crystal  symmetry  system  functional  result
monoclinic BSF  P21, No. 4  NSP calculation  r2SCAN+rVV10  density ρ 1.95 g/cm3; cohesive energy per atom 4.97 eV atom⁻¹
monoclinic Na2Y2ZrSe6  C2/m, No. 12  -  r2SCAN+rVV10  4d orbital population per Y atom (occupied states) 1.8; 4d orbital population per Zr atom (occupied states) 2.6; 4p orbital population per Se atom (occupied states) 4.8; selenium 4p band centre (filled states only, valence band top at zero) -1.87 eV
tetragonal Cs3RuF7  P4/mbm, No. 127  -  DFT (r2SCAN)  hole effective mass along [001] 34 m_e
Mg3Ti4(PO4)6  P-1  -  hybrid DFT (HSE06)  calculated smallest valence-to-conduction band separation at the same k-point 2.84 eV